First-principles data

crystal & space group & functional & result \\
\hline
Ca2Si5N8 & P21 & HSE06 hybrid DFT & unit cell volume 351.6 Å³; number of atoms in the cell 30 \\
Cr$_{6}$MnTe$_{12}$V & P312 & r2SCAN meta-GGA & cell volume 518.0 Å³; number of formula units Z 1; volume per atom 25.90 Å³ \\
Ba$_{4}$Ga$_{3}$In$_{3}$Si$_{2}$ & Imm2 & r2SCAN meta-GGA & unit-cell volume (24 atoms) 737.7 Å³; volume per atom 30.74 Å³ \\
AlMoW$_{2}$ & Ama2 & HSE12+SOC & cell volume 241.9 Å³; number of formula units Z 4; volume per atom 15.12 Å³ \\
Co$_{2}$FeO$_{4}$ & Imma & r²SCAN+U & cell volume (28 atoms) 283.6 Å³; volume per atom 10.13 Å³ \\
ordered Ta$_{0.5}$Nb$_{0.5}$N & Pmm2 & DFT-LDA & unit-cell volume 41.86 Å³; number of atoms in the cell 4; volume per atom 10.47 Å³ \\
CdHg$_{2}$MgSe$_{4}$ & I$\bar{4}$2m & r2SCAN meta-GGA & unit cell volume 456.1 Å³; number of atoms in the cell 16 \\
B$_{4}$Ru$_{3}$Sc & Cmcm & r2SCAN meta-GGA & volume of the conventional unit cell (Z = 4) 335.0 Å³ \\